First-principles data

formula, space group, functional, result
KBaBiCl6, Pc, r2SCAN+rVV10, density 3.68 g/cm³; energy above competing phases 37 meV/atom; cohesive energy 3.58 eV/atom
RaWO₄, "I4₁/a, no. 88", r2SCAN, density 7.29 g/cm³; energy above competing phases -83 meV/atom; cohesive energy 6.29 eV/atom
MgPt₅Se, "P4/mmm, no. 123", r2SCAN, density 15.77 g/cm³; energy above competing phases 115 meV/atom; cohesive energy 5.03 eV/atom; states at Fermi level 0.33 per eV per atom
BiRe3O12, P63/m, r2SCAN+rVV10, density 6.35 g/cm³; energy above competing phases -64 meV/atom; cohesive energy 5.49 eV/atom
CsW₄S₈, "P1̄, no. 2", r2SCAN, density 5.71 g/cm³; energy above competing phases 28 meV/atom; cohesive energy 5.25 eV/atom; states at Fermi level 0.11 per eV per atom
TiH₂(BH₄), "Pban, no. 50", PBE, density 2.18 g/cm³; energy above competing phases 196 meV/atom; cohesive energy 3.24 eV/atom; states at Fermi level 0.29 per eV per atom
PO₂Cl₃, "Pc, no. 7", r2SCAN+D4, density 1.95 g/cm³; energy above competing phases 187 meV/atom
SrCuIO₆, "R3, no. 146", r2SCAN+rVV10, density 4.94 g/cm³; energy above competing phases 46 meV/atom; cohesive energy 3.93 eV/atom